At the r2SCAN meta-GGA level, NbP₂S₈ (space group P4̄n2, #118) shows a clamped-ion dielectric permittivity ε(∞) of 4.87, an ionic permittivity of 1.42, an index of refraction of 2.21, a n_max − n_min of 0.369, a sub-bandgap reflectance of 0.142 and an αel of 37.6 Å³ per formula unit. According to HSE06 hybrid DFT, Ca6PdO8 (space group Fm-3m) has a clamped-ion dielectric permittivity ε(∞) of 3.65, an index of refraction of 1.91, a n_max − n_min of 0.000, a sub-bandgap reflectance of 0.098 and an αel of 23.5 Å³ per formula unit.